We ran PBE on Cu6Hg3As4S12 [R3, rhombohedral] (ε_[0001] = +1%, uniaxial) and found that its energy difference ΔE with respect to the unstrained lattice is 0.450 meV/atom and its σ (uniaxial, tension positive) is 0.752 GPa.

When HfSiC2 [R3m, rhombohedral] (biaxially strained by -2.4% in the (0001) plane) is calculated with PBEsol, the energy difference ΔE with respect to the unstrained lattice is 16.99 meV/atom and the avg. in-plane stress (+ = tension) is -9.069 GPa.

We ran PET-OMat-S (machine-learned potential) on alpha-quartz SiO2 [P3121, trigonal] (biaxially strained by -1% in the (0001) plane) and found that its energy difference ΔE with respect to the unstrained lattice is 0.797 meV/atom and its avg. in-plane stress (+ = tension) is -0.981 GPa.

We ran PET-MAD-S 1.6 (machine-learned potential) on B2NP [P-4m2] (+4.5% uniaxial strain along [001], other dimensions held) and found that its energy difference ΔE with respect to the unstrained lattice is 26.32 meV/atom and its σ (uniaxial, tension positive) is 20.98 GPa.

When rhombohedral Sb (biaxially strained by -1% in the (0001) plane) is calculated with PBEsol, the energy difference ΔE with respect to the unstrained lattice is 1.726 meV/atom and the avg. in-plane stress (+ = tension) is -0.873 GPa.

We ran PBE on CdHgIn2Al2O8 [Pm, monoclinic] (biaxially strained by -2.4% in the (001) plane) and found that its energy difference ΔE with respect to the unstrained lattice is 10.62 meV/atom and its avg. in-plane stress (+ = tension) is -5.638 GPa.

When 2H-Si (ε_[11-20] = +0.5%, uniaxial) is calculated with r2SCAN, the energy difference ΔE with respect to the unstrained lattice is 0.284 meV/atom and the σ (uniaxial, tension positive) is 0.907 GPa.

When zinc-blende BP [F-43m, cubic] (-1.5% uniaxial deformation along [110], cell otherwise fixed) is calculated with PBEsol, the energy difference ΔE with respect to the unstrained lattice is 3.434 meV/atom and the σ (uniaxial, tension positive) is -6.289 GPa.